DFT results

r2SCAN+rVV10 gives VRhS₄ (P2/m) a volume of the unit cell (78 atoms) of 1342 Å³.
DFT-r2SCAN predicts that InZnAg₆ (P4/mmm) has a volume of the conventional unit cell of 139.4 Å³ and a number of formula units Z of 1.
r2SCAN+D3(BJ) gives WSeTe (P1) a cell volume of 287.6 Å³ and a number of atoms in the cell of 12.
r2SCAN+D3(BJ) predicts that Ga₅InTe₃Se₃ (Cm) has a volume of the conventional unit cell of 685.0 Å³ and a number of formula units Z of 2.
r2SCAN+D3(BJ) predicts that CdBaO₂ (P3₁21) has a volume of the conventional unit cell of 232.4 Å³ and a number of atoms in the cell of 12.
r2SCAN+U+rVV10 predicts that K3Fe4Cl12 (P1) has a volume of the conventional unit cell (19 atoms) of 450.1 Å³ and a volume per atom of 23.69 Å³.
DFT-r2SCAN predicts that In₅Ti₂ (Cmmm) has a volume of the unit cell of 304.4 Å³, a number of atoms in the cell of 14 and a volume per atom of 21.74 Å³.
DFT-r2SCAN predicts that KSi₃O₅N (P2₁) has a unit cell volume (Z = 2) of 279.6 Å³ and a volume per atom of 13.98 Å³.
DFT-HSE06 gives GaHg₂CuTe₄ (I4̄) a volume of the unit cell of 499.3 Å³ and a number of atoms in the cell of 16.
rev-vdW-DF2 predicts that MoW₃Te₈ (P6̄m2) has a unit cell volume of 305.2 Å³ and a number of formula units Z of 1.
SevenNet-0 (machine-learned potential) gives Bi₂LiKO₆ (R3m) a unit cell volume (hexagonal axes, 30 atoms) of 469.8 Å³.
r2SCAN+U predicts that NiCaF₆ (R3̄) has a cell volume V (hexagonal axes) of 264.0 Å³ and a number of formula units Z of 3.
GFN1-xTB (tight binding) gives GeBi₄Te₇ (P3̄m1) a cell volume (12 atoms) of 346.5 Å³ and a volume per atom of 28.88 Å³.
DFT-r2SCAN predicts that YMnGe (P4/nmm) has a unit cell volume of 120.2 Å³ and a number of atoms in the cell of 6.
SCAN gives InAg₂Hf (Fm3̄m) a unit cell volume of 297.8 Å³ and a number of atoms in the cell of 16.
DFT-r2SCAN gives Al₄Ru₅Zr (P4/mmm) a volume of the conventional unit cell of 141.1 Å³, a number of atoms in the cell of 10 and a volume per atom of 14.11 Å³.
DFT-PBEsol predicts that Pd₂SrAs₂ (I4/mmm) has a unit cell volume (Z = 2) of 194.4 Å³.
MACE-MPA-0 (machine-learned potential) gives NiCo₃Pd₃ (I4mm) a volume of the conventional unit cell (14 atoms) of 181.9 Å³.
DFT-PBEsol gives AlZrTe (P4/nmm) a volume of the conventional unit cell of 134.1 Å³ and a number of formula units Z of 2.
DFT-r2SCAN gives Cs2ThO3 (C2/m) a unit cell volume of 537.4 Å³ and a number of atoms in the cell of 24.
MACE-MPA-0 (machine-learned potential) predicts that ZnCdSSe (R3m) has a unit cell volume (hexagonal axes) of 298.1 Å³, a number of atoms in the cell of 12 and a volume per atom of 24.84 Å³.
SevenNet-0 (machine-learned potential) predicts that MgPb₂GeS₄ (Pmm2) has a cell volume V of 187.4 Å³ and a number of atoms in the cell of 8.
DFT-r2SCAN gives SnCa₅Br₄ (I4/m) a volume of the conventional unit cell of 580.2 Å³, a number of atoms in the cell of 20 and a volume per atom of 29.01 Å³.
DFT-PBEsol predicts that Cu₃Mg₅Au₆ (Amm2) has a unit cell volume of 455.1 Å³ and a number of formula units Z of 2.